{"formula": "RuTeS", "sg": "P213", "xc": "r2SCAN+rVV10", "net magnetisation [μB per formula unit]": 0.00}
{"formula": "Y₄Zr₃O₁₂", "sg": "P1̄", "xc": "r²SCAN", "net magnetic moment [μB/formula unit]": 0.00}
{"formula": "CrAs2Se6", "sg": "R3", "xc": "r2SCAN+rVV10", "remark": "another spin order may be lower", "magnetic moment [μB per formula unit]": 2.03}
{"formula": "BaAg₂GeTe₄", "sg": "I222", "xc": "r2SCAN+rVV10", "net moment [μB/formula unit]": 0.00}
{"formula": "CaCu5-type LaCo₅", "xc": "DFT-LDA", "total magnetic moment [μB per formula unit]": 6.50}
{"formula": "CaCuBeSi₂", "sg": "I4̄m2", "xc": "r2SCAN+rVV10", "magnetic moment per formula unit [μB]": 0.00}
{"formula": "MgMn6Sn5Ge", "sg": "P6mm", "xc": "GGA-PBEsol", "remark": "another spin order may be lower", "net magnetic moment [μB/formula unit]": 13.24}
{"formula": "BaCaV₂O₇", "sg": "Immm", "xc": "PBE+U", "magnetic moment per formula unit [μB]": 0.00}